DFT results

With the study of a defect in HSE06 (with r²SCAN's lattice and size correction), we obtain for As on In's site in Ba2In2O5 (space group Ima2) a defect's donor level by HSE06, below the conduction-band bottom of 0.35 eV and a defect's deepest level by HSE06, from the nearer band edge of 0.35 eV.
With r2SCAN meta-GGA, we obtain for the (001) surface of CaRu2GeP (space group I4mm) (ending in Ca over Ge) a work function of 2.45 eV.